SbOF3 in P-1 was studied in r²SCAN+rVV10, where its electron affinity EEA of the free-standing monolayer equals 6.06 eV, its vertical distance between the top and bottom atoms of a layer equals 4.37 Å, its basal spacing of the crystal equals 4.77 Å and its shortest interlayer contact equals 2.67 Å.
Within r²SCAN+rVV10, C24H20N2O10Pb2 in P-1, #2 is found to have an electron affinity EEA of the free-standing monolayer of 2.59 eV, a vertical distance between the top and bottom atoms of a layer of 10.19 Å, a basal spacing of the crystal of 9.01 Å and a shortest interlayer contact of 2.37 Å.
vanadium disulfide (VS2) in R-3m, #166 was studied in r²SCAN+rVV10, where its electron affinity EEA of the free-standing monolayer equals 5.65 eV, its net magnetic moment of the monolayer equals 1 μB per formula unit, its vertical distance between the top and bottom atoms of a layer equals 2.85 Å, its monolayer strain on release from the crystal equals 0.0 %, its basal spacing of the crystal equals 5.84 Å and its shortest interlayer contact equals 3.46 Å.